CuF2 (space group Pbca)
functional: r2SCAN shifted to the HSE06 gap
refractive index at 589 nm (along a): 1.68
refractive index at 589 nm (along b): 1.73
refractive index at 589 nm (along c): 1.56

KNaTeF6 (space group P312, no. 149)
functional: r2SCAN shifted to the HSE06 gap
refractive index at 589 nm (across c): 1.56
refractive index at 589 nm (along c): 1.54